Ba2NiOsO6 (P-3m1) by r2SCAN -> shear modulus 51 GPa, Young's modulus 136 GPa
Ti2Mn (I4/mmm) by r2SCAN -> shear modulus 39 GPa
InSn2GeTe4 (P2/m) by r2SCAN+rVV10 -> shear modulus 25.0 GPa, Young's modulus 64.0 GPa, Poisson ratio 0.28, density 6.54 g/cm³, hydrostatic bulk modulus 49.2 GPa, universal anisotropy index 2.1
Ba7H12Cl2 (P-6) by r2SCAN -> shear modulus 20.4 GPa, Young's modulus 50.7 GPa, Poisson ratio 0.24, density 4.17 g/cm³, hydrostatic bulk modulus 32.8 GPa, universal anisotropy index 0.01
Fe6Ga2B (Fm-3m) by r2SCAN -> shear modulus 30 GPa, Young's modulus 83 GPa
La3Au4Al4 (Immm) by r2SCAN -> shear modulus 31.4 GPa, Young's modulus 84.3 GPa, Poisson ratio 0.34, density 8.61 g/cm³, hydrostatic bulk modulus 88.2 GPa, universal anisotropy index 0.13
Sr2Au3GaAl4 (P-4m2) by r2SCAN -> shear modulus 29.9 GPa, Young's modulus 79.7 GPa, Poisson ratio 0.33, density 7.41 g/cm³, hydrostatic bulk modulus 78.4 GPa, universal anisotropy index 0.26
Hf3Ti3GaSb2 (P-62m) by r2SCAN -> shear modulus 70.2 GPa, Young's modulus 178 GPa, Poisson ratio 0.27, density 9.41 g/cm³, hydrostatic bulk modulus 128 GPa, universal anisotropy index 0.19